r²SCAN+rVV10 run on KEuBr3 (space group Cmcm), 151Eu Mössbauer spectrum finished: Eu Mössbauer isomer shift with respect to EuF3 = -13.6 mm/s, electric quadrupole interaction parameter eQV_zz for europium = 3.74 mm/s, EFG Vzz (Eu) = 2.97 ×10²¹ V/m², europium electric field gradient (EFG) asymmetry parameter = 0.66